{"formula": "Al2MgCu2Te5", "sg": "Cm", "xc": "DFT (r2SCAN)", "cell volume [Å³]": 576.4, "number of atoms in the cell": 20}
{"formula": "SnAlIr2Hf2MgLi", "sg": "R3m", "xc": "DFT (r2SCAN)", "unit cell volume (hexagonal axes, 24 atoms) [Å³]": 392.9}
{"formula": "Sn2Ga2S5", "sg": "Pna2_1", "xc": "revPBE+D3", "cell volume V (Z = 4) [Å³]": 805.3}
{"formula": "Sr3NiScO6", "sg": "R-3c", "xc": "DFT (r2SCAN)", "unit cell volume (hexagonal axes, 66 atoms) [Å³]": 871.9}
{"formula": "NiGe4", "sg": "P-3m1", "xc": "DFT (r2SCAN)", "unit cell volume [Å³]": 1483, "number of formula units Z": 16}
{"formula": "SnCoCl4F2", "sg": "P-1", "xc": "DFT (r2SCAN)", "conventional cell volume (Z = 1) [Å³]": 166.3}
{"formula": "Ni3Ga", "sg": "Pm-3m", "xc": "MACE-MPA-0 (machine-learned potential)", "unit-cell volume (4 atoms) [Å³]": 45.91}
{"formula": "In2AgAuPd", "sg": "P3m1", "xc": "hybrid DFT (HSE06)", "unit-cell volume [Å³]": 100.8, "number of atoms in the cell": 5}
{"formula": "Mo2TiB6", "sg": "R-3m", "xc": "DFT (PBE)", "volume of the unit cell (hexagonal axes, Z = 3) [Å³]": 235.0}
{"formula": "Co3AgNbTa", "sg": "R3m", "xc": "MACE-MPA-0 (machine-learned potential)", "conventional cell volume (hexagonal axes, Z = 3) [Å³]": 251.9, "volume per atom [Å³]": 14.00}
{"formula": "Ba2Fe5O8(BO3)", "sg": "P3", "xc": "DFT (r2SCAN)", "cell volume [Å³]": 248.1, "number of atoms in the cell": 19}
{"formula": "CrFe2ZnN", "sg": "P4/mmm", "xc": "AM05", "unit cell volume (5 atoms) [Å³]": 51.72, "volume per atom [Å³]": 10.34}
{"formula": "Ti2WHfSi4", "sg": "Pmm2", "xc": "DFT (PBEsol)", "cell volume V (8 atoms) [Å³]": 121.5}
{"formula": "HfSiC2", "sg": "P63mc", "xc": "MS-PBEl", "unit-cell volume [Å³]": 105.5, "number of formula units Z": 2, "volume per atom [Å³]": 13.19}
{"formula": "MoBiO3", "sg": "R3c", "xc": "r2SCAN+rVV10", "cell volume V (hexagonal axes) [Å³]": 387.0, "number of atoms in the cell": 30, "volume per atom [Å³]": 12.90}
{"formula": "Ti3VMo", "sg": "R3m", "xc": "DFT (r2SCAN)", "volume of the conventional unit cell (hexagonal axes) [Å³]": 242.9, "number of formula units Z": 3, "volume per atom [Å³]": 16.19}